film of tetragonal AlInP2 (112) [zincblende (110)] on tetragonal AlInAs2 (100) [zincblende (110)], lattice match 4 by r²SCAN+rVV10 -> work of separation 1.89 J m-2, minimum film–substrate interatomic distance 2.39 Å, potential energy step across the interfacial dipole layer -0.05 eV
film of rhombohedral RbErO2 (10-14) on M'-GdTaO4 (010) by r²SCAN+rVV10 -> work of separation 0.92 J m-2, shortest distance across the interface 2.24 Å, dipole potential step across the interface -2.12 eV
Au(111) on HfO2(110) (polar orthorhombic hafnia structure) by r²SCAN+rVV10 (remark: this method failed a lab check: a work of adhesion's change between two substrates) -> work of separation 1.04 J m-2, interfacial work of adhesion (bounded above by 2γ of the metal) 1.04 J m-2, contact angle 98 deg
film of cubic cesium hexachloroplumbate(IV) (111) on α-ThSiO4 (100) by r²SCAN+rVV10 -> work of separation 0.583 J m-2, shortest distance across the interface 2.89 Å, dipole potential step across the interface -1.11 eV